Simulation summary

When InGa5Sn (space group P4/mmm) is calculated with r2SCAN, the unit cell volume is 149.7 Å³, the number of formula units Z is 1 and the volume per atom is 21.38 Å³.
We ran r2SCAN on Rb2MgICl3 (space group Immm) and found that its unit-cell volume (14 atoms) is 476.1 Å³.
We ran r2SCAN+D3(BJ) on Hf2ZrSSe5 (space group P3m1) and found that its cell volume (Z = 1) is 223.5 Å³.
We ran LDA on PdTeSe (space group Pmn21) and found that its volume of the unit cell (Z = 2) is 132.2 Å³.
When ZnCoSe2 (space group P-4m2) is calculated with r2SCAN+rVV10, the cell volume (8 atoms) is 173.3 Å³ and the volume per atom is 21.66 Å³.
When VGe (space group P213) is calculated with r2SCAN, the volume of the conventional unit cell is 113.5 Å³, the number of atoms in the cell is 8 and the volume per atom is 14.19 Å³.
When Al2B3 (space group R-3m) is calculated with r2SCAN, the cell volume V (hexagonal axes) is 278.1 Å³ and the number of atoms in the cell is 30.
We ran r2SCAN on LiSrAs (space group P63/mmc) and found that its volume of the conventional unit cell is 142.4 Å³ and its number of atoms in the cell is 6.
We ran r2SCAN on Ti2W (space group C2/m) and found that its conventional cell volume is 199.3 Å³ and its number of atoms in the cell is 12.
We ran r2SCAN on zincblende InN and found that its volume of the unit cell is 125.4 Å³ and its number of atoms in the cell is 8.
We ran HSE06 on Ti6PdSn (space group P3) and found that its unit cell volume (Z = 3) is 405.2 Å³.
We ran PET-OMat-S (machine-learned potential) on MgO (space group P42/mnm) and found that its cell volume is 102.2 Å³, its number of atoms in the cell is 8 and its volume per atom is 12.78 Å³.
We ran PBEsol on FrRbAg2Te2 (space group P-3m1) and found that its cell volume V is 211.2 Å³, its number of atoms in the cell is 6 and its volume per atom is 35.20 Å³.
When ordered Hf0.5Zr0.5Ge (space group Pmmn) is calculated with PBE, the volume of the unit cell (8 atoms) is 153.4 Å³.
When Sc4Se (space group Cmce) is calculated with PBEsol, the volume of the conventional unit cell (Z = 4) is 472.6 Å³.
When HgGaGeI (space group Pmma) is calculated with HSE06+D3, the volume of the unit cell is 488.2 Å³ and the number of formula units Z is 4.
When Pt2P3S (space group P-1) is calculated with r2SCAN, the volume of the conventional unit cell (12 atoms) is 209.5 Å³ and the volume per atom is 17.46 Å³.
When CsKSiH6 (space group F-43m) is calculated with r2SCAN, the unit cell volume is 556.5 Å³ and the number of formula units Z is 4.
When Y2CuHfO6 (space group Ibca) is calculated with r2SCAN, the unit-cell volume (80 atoms) is 1056 Å³.
We ran PET-OMat-S (machine-learned potential) on PbGeSe2 (space group P4/mmm) and found that its unit cell volume (Z = 1) is 107.4 Å³.
We ran r2SCAN+SOC on TiIn2 (space group Cmmm) and found that its cell volume is 242.5 Å³, its number of formula units Z is 4 and its volume per atom is 20.21 Å³.
When Cr4MnFeB4 (space group P4/m) is calculated with PBE, the cell volume (10 atoms) is 87.99 Å³.
We ran r2SCAN on TiZr2Ta5Si4 (space group Cmm2) and found that its unit cell volume is 400.2 Å³ and its number of formula units Z is 2.
When MnCo3Ga2 (space group Cmmm) is calculated with r2SCAN, the conventional cell volume (12 atoms) is 141.2 Å³.
When TiNI (space group P4/nmm) is calculated with HSE06+D3(BJ), the cell volume is 109.3 Å³ and the number of atoms in the cell is 6.
We ran SevenNet-l3i5 (machine-learned potential) on Zr2TiN2O (space group I4/mmm) and found that its unit-cell volume (Z = 2) is 137.8 Å³.
We ran PBE on Ba2HfO4 (space group I4/mmm) and found that its unit cell volume (Z = 2) is 240.0 Å³ and its volume per atom is 17.15 Å³.
We ran r2SCAN on BaSrCd2F8 (space group Cm) and found that its volume of the unit cell is 395.3 Å³, its number of formula units Z is 2 and its volume per atom is 16.47 Å³.
We ran PET-OMAD-S+D3(BJ) (machine-learned potential) on Sn3ZrS4Se4 (space group P-3m1) and found that its conventional cell volume is 267.4 Å³, its number of atoms in the cell is 12 and its volume per atom is 22.28 Å³.
When OsNi3B4 (space group Pm) is calculated with PET-OMat-S (machine-learned potential), the unit cell volume (Z = 1) is 68.93 Å³.
We ran r2SCANh on Bi2Ti3O9 (space group P21/m) and found that its unit cell volume is 338.2 Å³ and its number of atoms in the cell is 28.
We ran HSE06 on BiNbReO6 (space group Pc) and found that its unit cell volume (Z = 2) is 248.2 Å³.